DFT results

| crystal | space group | method | volume of the unit cell [Å³] | number of atoms in the cell | volume per atom [Å³] |
|---|---|---|---|---|---|
| Na3Ag3NiO4 | P6_3mc, #186 | PBE+U | 362.3 | 22 | 16.47 |